First-principles data

compound, space group, theory, minimum direct band gap (QSGW) [eV]
Be(NH2)Br, C2221, QSGW, 8.85
cubic InLiCs2F6, Fm-3m, QSGW, 11.70
cubic ordered TlBr0.25Cl0.75, Im-3m, QSGW, 4.06
tetragonal AgLiI2, I-42d, QSGW, 5.28